Calculated properties

According to MACE-MPA-0+D3(BJ) (machine-learned potential), monoclinic KLiMgO2 (C2/m) has a cell volume of 259.8 Å³, a number of formula units Z of 4 and a volume per atom of 12.99 Å³. According to vdW-DF2, YFe3 (R-3m) has a unit-cell volume (hexagonal axes, 36 atoms) of 582.5 Å³. At the SevenNet-0 (machine-learned potential) level, Li4TiO4 (Cmcm) shows a conventional cell volume (36 atoms) of 371.9 Å³. According to r²SCAN, rhombohedral Sm2YAu3Sb4 (R-3m) has a volume of the unit cell (hexagonal axes, Z = 3) of 801.9 Å³ and a volume per atom of 26.73 Å³. According to MACE-MPA-0 (machine-learned potential), beta-MnO2 (P42/mnm) has a unit-cell volume of 58.69 Å³ and a number of atoms in the cell of 6. At the vdW-DF3-opt1 level, cubic Cd6SnSiNF (F-43m) shows a unit cell volume (40 atoms) of 791.7 Å³. At the SevenNet-l3i5 (machine-learned potential) level, cubic perovskite KCaCl3 shows a unit cell volume (Z = 1) of 158.0 Å³ and a volume per atom of 31.59 Å³. According to PET-OMAD-S (machine-learned potential), Zr2AuZn (Fmmm) has a cell volume of 292.9 Å³ and a number of atoms in the cell of 16. At the HISS+SOC level, rhombohedral Cs3Sc2AlSb3H3 (R3) shows a unit-cell volume (hexagonal axes) of 1151 Å³ and a number of atoms in the cell of 36. According to rev-vdW-DF2, WAsBr (P-6m2) has a conventional cell volume of 119.1 Å³, a number of formula units Z of 2 and a volume per atom of 19.85 Å³. According to r2SCAN+rVV10, rhombohedral KNi3In4 (R-3m) has a unit cell volume (hexagonal axes, 48 atoms) of 1015 Å³. According to r²SCAN, monoclinic Cu2In2SO3 (Cm) has a conventional cell volume (Z = 2) of 234.9 Å³ and a volume per atom of 14.68 Å³.